Compound	Space group	Theory	Remark	Result
Nb15Al3Sn2	P-4m2	r²SCAN	-	volume of the conventional unit cell (Z = 2) 716.8 Å³; volume per atom 17.92 Å³
tetragonal Ba2ZrMoO6	P4/mmm	r2SCAN+U	-	volume of the conventional unit cell 284.8 Å³; number of atoms in the cell 20
tetragonal Ag32Zr7SiSe32	I-42m	HSEsol	-	volume of the conventional unit cell 3640 Å³; number of atoms in the cell 144
hexagonal YSc6Se8	P6_3mc	r²SCAN	-	volume of the conventional unit cell (30 atoms) 665.1 Å³
tetragonal gallium(III) phosphate	I-4	PBE+D3(BJ)-ATM	-	volume of the conventional unit cell 177.6 Å³; number of atoms in the cell 12
NbSbBr	P3m1	rev-vdW-DF2	-	volume of the conventional unit cell (Z = 1) 74.02 Å³
orthorhombic PrNi2In	Pmma	GGA-PBEsol	-	volume of the conventional unit cell 141.9 Å³; number of formula units Z 2; volume per atom 17.74 Å³
hexagonal close-packed elemental rubidium	-	GGA-PBE	-	volume of the conventional unit cell 182.4 Å³; number of atoms in the cell 2; volume per atom 91.19 Å³
tetragonal PdAuIn4	P4/mmm	r²SCAN	-	volume of the conventional unit cell 136.0 Å³; number of formula units Z 1
tetragonal LaZr2Ir2	I4/mmm	mBEEF	-	volume of the conventional unit cell (Z = 2) 222.7 Å³; volume per atom 22.27 Å³
rhombohedral FeIr3Sn4	R3	GGA-PBEsol	not the ground state	volume of the conventional unit cell (hexagonal axes) 405.8 Å³; number of atoms in the cell 24; volume per atom 16.91 Å³
trigonal LuMg2S3	P-3m1	r²SCAN	-	volume of the conventional unit cell (6 atoms) 109.3 Å³
monoclinic NaLiPdZnO4	P2/m	GGA-PBEsol	-	volume of the conventional unit cell (8 atoms) 82.44 Å³
tetragonal IrGe	P4/nmm	MACE-MPA-0 (machine-learned potential)	-	volume of the conventional unit cell (Z = 2) 62.11 Å³
Rb2NaCrI6	P-3m1	GGA-PBEsol	-	volume of the conventional unit cell 410.2 Å³; number of formula units Z 1
monoclinic C4H12AlLi	P2_1/c	r2SCAN+rVV10	-	volume of the conventional unit cell (72 atoms) 653.8 Å³
rhombohedral SrCaBiBr	R3m	r²SCAN	-	volume of the conventional unit cell (hexagonal axes) 427.4 Å³; number of formula units Z 3; volume per atom 35.62 Å³
cubic perovskite SrNbO3	-	r²SCAN	-	volume of the conventional unit cell (Z = 1) 65.87 Å³
SrLaAlGeN4	I-4	HSE	-	volume of the conventional unit cell (Z = 2) 225.3 Å³
monoclinic nickel(III) oxide hydroxide	Cm	r2SCAN+rVV10	-	volume of the conventional unit cell 64.24 Å³; number of formula units Z 2; volume per atom 8.030 Å³
hexagonal Ti2BP	P6_3/mmc	revTPSS	-	volume of the conventional unit cell 105.5 Å³; number of atoms in the cell 8; volume per atom 13.19 Å³
orthorhombic Ca2ZrO4	Pbam	rigid-ion Morse (force field)	-	volume of the conventional unit cell (14 atoms) 189.3 Å³
orthorhombic MgLaAgSiGe	C222_1	HSE	-	volume of the conventional unit cell 418.8 Å³; number of atoms in the cell 20
hexagonal CoNi3	P6_3/mmc	MEAM (force field)	-	volume of the conventional unit cell (8 atoms) 88.09 Å³; volume per atom 11.01 Å³
hexagonal BaSrPt8B2	P6/mmm	r²SCAN	-	volume of the conventional unit cell 205.0 Å³; number of formula units Z 1
SiGe5O12	P1	r²SCAN	-	volume of the conventional unit cell (18 atoms) 238.4 Å³
tetragonal Hf4AlGa	I422	GGA-PBE	-	volume of the conventional unit cell (12 atoms) 242.7 Å³; volume per atom 20.23 Å³
hexagonal ZrPtZn	P-62m	SevenNet-0 (machine-learned potential)	-	volume of the conventional unit cell 159.5 Å³; number of formula units Z 3
Fe2Al3	P-3m1	r²SCAN	not the ground state	volume of the conventional unit cell (5 atoms) 73.31 Å³
MoN2	P63/mmc	r²SCAN	-	volume of the conventional unit cell 56.81 Å³; number of formula units Z 2
hexagonal TaRuGe	P-6m2	r²SCAN	-	volume of the conventional unit cell 45.77 Å³; number of atoms in the cell 3
hexagonal MoNi5	P-62m	r2SCAN+rVV10	-	volume of the conventional unit cell (Z = 1) 66.43 Å³